Computed values

r2SCAN+rVV10 with HSE06 band edges predicts that the hexagonal Ru (0001)/trigonal La₂O₂Se (0001) interface (remark: this method failed a lab check: a barrier's change between two metals on one substrate) has a Schottky barrier to the conduction band of 1.50 eV and a Schottky barrier to the valence band of 1.77 eV.

DFT-r2SCAN predicts that tetragonal LiAgIn₂S₄ in I4̄, tetragonal has a stiffness coefficient c16 of 0.5 GPa.

DFT-r2SCAN gives cubic TiCrRhGa in F4̄3m, cubic a Ti 3d orbital occupancy per atom of 2.8, an occupied Ti 3d band center relative to the Fermi level of -2.71 eV, a Cr 3d orbital occupancy per atom of 5.0, an occupied Cr 3d band center relative to the Fermi level of -2.71 eV, a Rh 4d orbital occupancy per atom of 8.3 and an occupied Rh 4d band center relative to the Fermi level of -3.51 eV.

DFT-HSE06 predicts that trigonal Cs₂NaRuCl₆ in P3̄m1, trigonal has a max abs(m) in Ru atomic spheres of 0.78 Bohr magnetons.

MACE-MPA-0 (machine-learned potential) gives triclinic In₂SnGeAs₂ in P1, triclinic an E_f of 0.1 eV/atom.

DFT-r2SCAN predicts that orthorhombic Na₃AlAs₂ in Ibam, orthorhombic (at 300 kelvin) has a frequency below which phonons contribute 50% of κL of 47 cm⁻¹ and a frequency below which phonons contribute 90% of κL of 231 cm⁻¹.

r2SCAN with HSE06 band edges gives a P vacancy (VP) in monoclinic beryllium diphosphide (BeP₂) in C2/c, monoclinic (Wyckoff 4e, x = 0, y = 0.07, z = 0.25) (remark: further charges may be stable) a ZPL of the conduction-band-to-defect transition (initial charge state +1) of 0.96 eV, a structural relaxation energy after a defect of charge +1 captures an electron of 0.66 eV, a mean phonon energy ħω for electron capture at q = +1 of 29 meV, a S (Huang–Rhys, lower bound) for e⁻ capture at q = +1 of 22.4 and a classical barrier for nonradiative electron capture in the +1 charge state of 0.04 eV.

r2SCAN with HSE06 band edges predicts that an Al atom occupying a Zn lattice site (AlZn) in orthorhombic CdZn₃O₄ in Pmn2₁, orthorhombic (position 2a, x/a = 0, y/b = 0.82, z/c = 0.5) (remark: further charges may be stable) has an E(+/0) - E_VBM of 1.96 eV and an E_CBM - E(+/0) of 0.02 eV.

DFT (LDA) predicts that Zr2Sn3S7Se3 in Cm has a reciprocal of the direction-averaged inverse hole effective mass of 0.631 m_0.

DFT (LDA) predicts that V2MoO8 in C2/m has an electronic DOS in a window of about ±0.4 eV centered on the Fermi energy of 0.165 states/eV per atom.

DFT-HSE06 predicts that a Rh atom occupying a La site (RhLa) in amorphous La₄₀O₆₀ (at.%) (averaged over sites) (remark: this method failed its lab check; a learned potential made the glass) has an effective correlation energy U for charge state 0 of 0.71 eV and an effective correlation energy U for charge state -1 of 0.80 eV.

r2SCANh gives triclinic Be₁₆Si₁₆BiAs₁₅P₁₆ in P1, triclinic an E_f of -0.4 eV/atom.

DFT-r2SCAN gives trigonal Y₃Cu₂Ga in P3̄m1, trigonal an EFG Vzz (Ga) of -0.80 ×10²¹ V/m², an EFG asymmetry parameter η at the Ga site of 0.00, a Ga NQCC (absolute value) of 3.31 MHz and a frequency of the uppermost Ga NQR line of 1.65 MHz.

DFT-r2SCAN predicts that trigonal Li₂SnS₂ in P3̄m1, trigonal has an ε(0) of 81.

r2SCAN+rVV10 predicts that monoclinic MnTa₂S₆ in C2/m, monoclinic has a stiffness coefficient c44 of 41.1 GPa, a stiffness coefficient c55 of 15.9 GPa, a stiffness coefficient c66 of 11.5 GPa, a stiffness coefficient c15 of 3.6 GPa, a stiffness coefficient c25 of 2.3 GPa and a stiffness coefficient c35 of 18.3 GPa.

DFT-r2SCAN predicts that a Nb atom occupying a Ta lattice site (NbTa) in WC-type tantalum(III) nitride (dopant: Nb, 5.56%) has a unit cell dimension a of 2.941 Å, a unit cell dimension c of 2.888 Å, an average distance from the dopant site to its 6 nearest neighbors of 2.240 Å and a volume change per atom of 0.015 %.

DFT-r2SCAN predicts that orthorhombic KLiGeO₃ in Cmcm, orthorhombic has a mh* along c of 1.3 m_0, a hole effective mass along [010] of 5.7 m_0 and a hole eff. mass (a direction) of 9.1 m_0.

r2SCAN+rVV10 predicts that a film of hexagonal Tc (101̄0) on rhombohedral KNdS₂ (101̄4) (remark: this method failed a lab check: work of separation) has an interface separation energy of 1.86 J/m^2.

BLYP predicts that orthorhombic NaIn₂Cl₃ in Immm, orthorhombic (remark: doubtful: it relaxed to a cell whose proportions differ from the given one's by over 8%) has a reciprocal of the direction-averaged inverse hole effective mass of 0.774 m_0.

TM predicts that Sc2ZrN2 in Immm has an average volume per atom of 14 Å³/atom.

DFT-r2SCAN gives tetragonal ThPd₂Si₂ in I4/mmm, tetragonal an EPC constant λ of 0.40, a partial λ of the lowest three phonon branches relative to λ_tot of 30 %, a superconducting Tc of 0.27 K, a superconducting Tc from anisotropic theory of 0.39 K, a McMillan Tc of 0.32 K and a Tc^AD of 0.32 K.

HSE06 + spin-orbit coupling predicts that hole carriers in triclinic CaAsO₃ in P1̄, triclinic has a thermopower S with 1e+18 carriers/cm³ at 300 K of 702 μV/K, a thermopower S with 1e+19 carriers/cm³ at 300 K of 504 μV/K, a thermopower S with 1e+20 carriers/cm³ at 300 K of 306 μV/K and a thermopower S with 1e+21 carriers/cm³ at 300 K of 112 μV/K.

DFT-HSE06 gives BaY2MgO5 in Immm a computed band gap of 4.5 eV.

r2SCAN+U gives V3(PO4)2 in P21/c a formation energy relative to the convex hull of 23 meV atom⁻¹ and a crystal density of 3.76 g/cm3.